First-principles data

* BaUO$_{6}$PF in P2$_{1}$/c, No. 14, T/K = 300: r2SCAN intragrain lattice thermal conductivity along a for a grain size of 100 nm 0.94 W/(m·K), b-axis lattice thermal conductivity of a single 100 nm grain 0.94 W/(m·K), phonon thermal conductivity in the c direction inside one 100 nm grain 0.57 W/(m·K)
* SrSn(PO4)2 in C2/c, at 600 K: r2SCAN intragrain lattice thermal conductivity along a for a grain size of 100 nm 1.2 W/(m·K), b-axis lattice thermal conductivity of a single 100 nm grain 1.9 W/(m·K), phonon thermal conductivity in the c direction inside one 100 nm grain 1.4 W/(m·K)
* Ca5MgS6 in C2/m, at 300 K: r2SCAN intragrain lattice thermal conductivity along a for a grain size of 100 nm 5.7 W/(m·K), b-axis lattice thermal conductivity of a single 100 nm grain 5.2 W/(m·K), phonon thermal conductivity in the c direction inside one 100 nm grain 5.6 W/(m·K)
* monoclinic FeAsO$_{4}$, T/K = 300: r2SCAN+U intragrain lattice thermal conductivity along a for a grain size of 100 nm 3.2 W/(m·K), b-axis lattice thermal conductivity of a single 100 nm grain 2.6 W/(m·K), phonon thermal conductivity in the c direction inside one 100 nm grain 4.2 W/(m·K)
* Sr$_{2}$BaNa$_{3}$Sb$_{3}$ in Amm2, No. 38, T/K = 300: r2SCAN+rVV10 intragrain lattice thermal conductivity along a for a grain size of 100 nm 1.9 W/(m·K), b-axis lattice thermal conductivity of a single 100 nm grain 1.5 W/(m·K), phonon thermal conductivity in the c direction inside one 100 nm grain 1.5 W/(m·K)
* AuSbTe in C2/c, No. 15, T/K = 600: r2SCAN+rVV10 intragrain lattice thermal conductivity along a for a grain size of 100 nm 1.0 W/(m·K), b-axis lattice thermal conductivity of a single 100 nm grain 0.51 W/(m·K), phonon thermal conductivity in the c direction inside one 100 nm grain 1.0 W/(m·K)
* Ba6O5F in C2/m, at 300 K: r2SCAN (remark: metallic, and in good metals electrons carry most of the heat; the lattice part leaves out scattering by electrons, so may be too high) intragrain lattice thermal conductivity along a for a grain size of 100 nm 2.4 W/(m·K), b-axis lattice thermal conductivity of a single 100 nm grain 2.2 W/(m·K), phonon thermal conductivity in the c direction inside one 100 nm grain 2.4 W/(m·K)
* Sr$_{2}$CuP$_{2}$O$_{8}$ in C2/m, No. 12, T/K = 300: r2SCAN intragrain lattice thermal conductivity along a for a grain size of 100 nm 2.4 W/(m·K), b-axis lattice thermal conductivity of a single 100 nm grain 3.0 W/(m·K), phonon thermal conductivity in the c direction inside one 100 nm grain 2.1 W/(m·K)
* Mg$_{4}$CuO$_{5}$ in C2/m, No. 12, T/K = 300: r2SCAN intragrain lattice thermal conductivity along a for a grain size of 100 nm 6.5 W/(m·K), b-axis lattice thermal conductivity of a single 100 nm grain 9.8 W/(m·K), phonon thermal conductivity in the c direction inside one 100 nm grain 11 W/(m·K)
* InNiTeO$_{6}$ in P4$_{2}$nm, No. 102, T/K = 300: r2SCAN+U intragrain lattice thermal conductivity along a for a grain size of 100 nm 6.5 W/(m·K), b-axis lattice thermal conductivity of a single 100 nm grain 6.5 W/(m·K), phonon thermal conductivity in the c direction inside one 100 nm grain 5.7 W/(m·K)
* GaScSr$_{2}$S$_{5}$ in Cmc2$_{1}$, No. 36, T/K = 600: r2SCAN intragrain lattice thermal conductivity along a for a grain size of 100 nm 2.0 W/(m·K), b-axis lattice thermal conductivity of a single 100 nm grain 0.65 W/(m·K), phonon thermal conductivity in the c direction inside one 100 nm grain 0.77 W/(m·K)
* VIn$_{2}$Te$_{4}$ in P$\bar{3}$m1, No. 164, T/K = 600: r2SCAN+rVV10 intragrain lattice thermal conductivity along a for a grain size of 100 nm 2.5 W/(m·K), b-axis lattice thermal conductivity of a single 100 nm grain 2.5 W/(m·K), phonon thermal conductivity in the c direction inside one 100 nm grain 0.36 W/(m·K)
* CsCaP3O9 in Pnma, at 300 K: r2SCAN intragrain lattice thermal conductivity along a for a grain size of 100 nm 0.58 W/(m·K)
* Cu$_{2}$SiSe$_{2}$S in Cmc2$_{1}$, No. 36, T/K = 300: r2SCAN intragrain lattice thermal conductivity along a for a grain size of 100 nm 1.5 W/(m·K), b-axis lattice thermal conductivity of a single 100 nm grain 1.6 W/(m·K), phonon thermal conductivity in the c direction inside one 100 nm grain 1.9 W/(m·K)
* GdRbSe$_{2}$ in R$\bar{3}$m, No. 166, T/K = 300: r2SCAN+rVV10 intragrain lattice thermal conductivity along a for a grain size of 100 nm 3.2 W/(m·K), b-axis lattice thermal conductivity of a single 100 nm grain 3.2 W/(m·K), phonon thermal conductivity in the c direction inside one 100 nm grain 1.6 W/(m·K)
* SrBaTe$_{4}$ in P4/nbm, No. 125, T/K = 300: r2SCAN+rVV10 intragrain lattice thermal conductivity along a for a grain size of 100 nm 1.2 W/(m·K), b-axis lattice thermal conductivity of a single 100 nm grain 1.2 W/(m·K), phonon thermal conductivity in the c direction inside one 100 nm grain 1.0 W/(m·K)